{"formula": "PSeTi", "sg": "#71", "case": "using the ZrPSe cell parameters", "xc": "PBEsol", "softest optical mode frequency at q = 0 (negative if unstable) [1/cm]": 117.9}
{"formula": "Ca₂Cl₃O₂", "sg": "#12", "case": "-3% axial strain in the [100] direction", "xc": "HSE06", "softest optical mode frequency at q = 0 (negative if unstable) [1/cm]": 87.78}